According to DFT-r2SCAN, Mg2Ge3O8 in P4_332, No. 212 has a unit cell volume of 561.6 Å³, a number of atoms in the cell of 52 and a volume per atom of 10.80 Å³.
At the DFT-PBE level, Sn4As3 in R-3m shows a cell volume (hexagonal axes) of 557.8 Å³ and a number of atoms in the cell of 21.
According to MACE-MPA-0 (machine-learned potential), CrAlF6 in Fm-3m, No. 225 has a unit cell volume (32 atoms) of 429.6 Å³.
At the MACE-MPA-0 (machine-learned potential) level, Sr2Li2AsPO8 in Amm2 shows a volume of the unit cell (Z = 2) of 395.9 Å³ and a volume per atom of 14.14 Å³.